With PBEsol, we obtain for O8PbSiTi2 in P3m1 a unit-cell volume of 290.4 Å³ and a number of formula units Z of 1.
With optPBE-vdW, we obtain for CuZn in Fd-3m a unit cell volume (Z = 16) of 427.4 Å³ and a volume per atom of 13.36 Å³.
With r2SCAN, we obtain for AlB2W2 in Cmmm a unit cell volume of 110.8 Å³ and a number of atoms in the cell of 10.
Calculations on FeRu3 in P6_3/mmc with PET-OMat-S (machine-learned potential) yield a volume of the conventional unit cell of 103.4 Å³, a number of atoms in the cell of 8 and a volume per atom of 12.93 Å³.
Calculations on MoTe4W in P-3m1 with rVV10 yield a unit cell volume of 319.2 Å³ and a number of atoms in the cell of 12.
With PBEsol, we obtain for SnC7 in Cm a volume of the conventional unit cell (16 atoms) of 164.9 Å³ and a volume per atom of 10.31 Å³.
With r2SCAN, we obtain for Ga7TcSi7O24(PO4) in P1 a volume of the unit cell of 492.4 Å³, a number of formula units Z of 1 and a volume per atom of 11.19 Å³.
Calculations on AlAu6Pd in I4/mmm with HSE06 yield a unit cell volume of 268.6 Å³, a number of atoms in the cell of 16 and a volume per atom of 16.79 Å³.